Computed values

compound & space group & functional & average distance d$_{avg}$ from Zn to the 4 nearest atoms [angstrom] & average distance d$_{avg}$ from Hg to the 4 nearest atoms [angstrom] \\
\hline
MgZn2Hg3Se4Te2 & Cm & DFT (r2SCAN) & 2.550 & 2.734 \\